## Ba2AgZrS5 (Cmc21)
r2SCAN+rVV10 results
number of electrons in occupied 4d states per Ag atom: 9.6
mean energy of the filled silver 4d states measured from the Fermi level: -3.85 eV
number of electrons in occupied 5p states per Ba atom: 6.0
mean energy of the filled barium 5p states measured from the Fermi level: -12.09 eV
number of electrons in occupied 4d states per Zr atom: 2.5
number of electrons in occupied 3p states per S atom: 5.0

## BaMn2O4(O2)2 (Fddd)
r2SCAN and HSE06 results
highest polar longitudinal optical phonon frequency: 1150 cm-1

## C₈H₁₂Cu₂O₈P₂ (P2₁/c)
r2SCAN+rVV10 results
second-order elastic constant C11: 77.8 GPa
second-order elastic constant C12: 14.0 GPa
second-order elastic constant C13: 12.5 GPa
second-order elastic constant C22: 65.0 GPa
second-order elastic constant C23: 26.8 GPa
second-order elastic constant C33: 52.6 GPa

## K₄OI₂ (I4/mmm)
r2SCAN+rVV10 shifted to the HSE06 gap results
calculated offset of the absorption onset above the band gap: 0.39 eV
photon energy hν at the 10 per micron onset of direct absorption: 5.35 eV
α_dir(589 nm): 0.00 per μm
ideal solar conversion efficiency of a 0.5 micron thick PV cell without phonon-assisted absorption: 6.8 %

## LaPt₁₀Bi (Pmmm)
r2SCAN results
interband contribution to ε2 at 0.5 eV: 106
interband contribution to ε2 at 0.75 eV: 64
interband contribution to ε2 at 1 eV: 48
interband contribution to ε2 at 1.25 eV: 38
interband contribution to ε2 at 1.5 eV: 30
interband contribution to ε2 at 2 eV: 25

## CaLa₂Sb₂ (I4/mmm)
r2SCAN+rVV10 results
cell volume per atom: 33.2 Å³/atom

## KNiO₂ (Pmmn)
r2SCAN+U results
calculated smallest direct band-gap energy Eg,dir: 1.15 eV

## SrMgO₂ (Pnma)
r2SCAN results
centre of the most intense infrared absorption band: 497 cm-1
integrated molar absorption coefficient of the strongest IR band: 417 km/mol
summed IR intensity ΣI_IR: 2245 km/mol
highest polar longitudinal optical phonon frequency: 687 cm-1

## 3C-Ag(111) contact to hexagonal MoTe₂(0001)
r2SCAN+rVV10 with HSE06 band edges results
remark: this method failed a lab check: a barrier's change between two metals on one substrate
φBn: 0.303 eV
φBp: 0.905 eV

## Cr4Ga (I4/m)
r2SCAN results
bulk modulus K: 107 GPa

## MgTaN₂ (I4₁/amd)
r2SCAN+SOC results
electronic density of states near the Fermi level (within about 0.2 eV): 0.200 states/eV per atom

## Pt2Te3S (P-3m1)
HSE06+D3(BJ) results
elastic stiffness c44: 52.55 GPa
highest Gamma-point phonon wavenumber of the calculated cell: 305.2 cm-1
Poisson's ratio νH in the Hill approximation: 0.246